Simulation summary

1. hexagonal Zr2CuP2 (P63/mmc): SCAN+rVV10 density of electronic states g(E) within roughly 0.4 eV on either side of the Fermi level 0.437 states/eV per atom
2. monoclinic Y8CoAg2 (C2/m): DFT-PBEsol density of electronic states g(E) within roughly 0.4 eV on either side of the Fermi level 0.981 states/eV per atom
3. Sc6Au4AlIn (I4/mmm): LDA (VWN) density of electronic states g(E) within roughly 0.4 eV on either side of the Fermi level 0.799 states/eV per atom
4. trigonal NbSeS (P3m1): GFN1-xTB (tight binding) density of electronic states g(E) within roughly 0.4 eV on either side of the Fermi level 0.990 states/eV per atom, relative energy vs. the P-3m1 ordering with 25% heteroatomic pairs -34.67 meV per atom
5. monoclinic Pd4Au2Cu5 (C2/m): r2SCAN+SOC density of electronic states g(E) within roughly 0.4 eV on either side of the Fermi level 0.388 states/eV per atom
6. Sr2FeNiO6 (Fm-3m), Cu substituting for Fe, 1 in 4: DFT-PBEsol density of electronic states g(E) within roughly 0.4 eV on either side of the Fermi level 0.647 states/eV per atom, max. atomic spin moment ms 2.453 μ_B
7. orthorhombic La4CoBiSb (Amm2): DFT-HSE06 density of electronic states g(E) within roughly 0.4 eV on either side of the Fermi level 0.536 states/eV per atom, highest zone-center phonon frequency of the computed cell 138.4 1/cm, ΔE_mix vs. Cmmm La4CoBi2 and Cmmm La4CoSb2 0.770 meV per atom
8. Ta4ReWMn2 (Pmm2): HISS+SOC density of electronic states g(E) within roughly 0.4 eV on either side of the Fermi level 0.322 states/eV per atom
9. Pt5Se6Te4 (P3m1), +1.5% uniaxial strain along [11-20]: r2SCAN+D3(BJ) density of electronic states g(E) within roughly 0.4 eV on either side of the Fermi level 0.308 states/eV per atom, strain energy 1.900 meV per atom, longitudinal stress in uniaxial tension (+) or compression (−) 1.857 GPa
10. rhombohedral MnRu2Ga (R-3m), +1.5% biaxial (10-10) strain at constant perpendicular cell length: HSE12s density of electronic states g(E) within roughly 0.4 eV on either side of the Fermi level 0.453 states/eV per atom, max. atomic spin moment ms 4.138 μ_B
11. trigonal TaSn3SSe7 (P3m1): OFR2 density of electronic states g(E) within roughly 0.4 eV on either side of the Fermi level 0.204 states/eV per atom
12. Sr2CaCu2 (P4/mbm), neutral Sr-on-Ca antisite, 30-atom cell: SG4 density of electronic states g(E) within roughly 0.4 eV on either side of the Fermi level 0.650 states/eV per atom
13. Ti4Co7Ge6 (Im-3m), As substituting for Ge, 1 in 12: DFT-HSE06 density of electronic states g(E) within roughly 0.4 eV on either side of the Fermi level 0.623 states/eV per atom
14. orthorhombic InGaAl2Sb2As2 (P222), m/n superlattice, m = 2, n = 2: DFT-r2SCAN density of electronic states g(E) within roughly 0.4 eV on either side of the Fermi level 0.349 states/eV per atom
15. Na2PdNiO4 (P2/m), spins 120° spiral: DFT-PBEsol density of electronic states g(E) within roughly 0.4 eV on either side of the Fermi level 0.403 states/eV per atom, max. atomic spin moment ms 1.398 μ_B, energy relative to the FM-initialized state 15.74 meV per Ni atom
16. trigonal Al3N2P (P3m1), applied [0001]–[11-20] shear of +3%: DFT-r2SCAN density of electronic states g(E) within roughly 0.4 eV on either side of the Fermi level 0.035 states/eV per atom, strain energy 2.573 meV per atom, shearing stress 2.071 GPa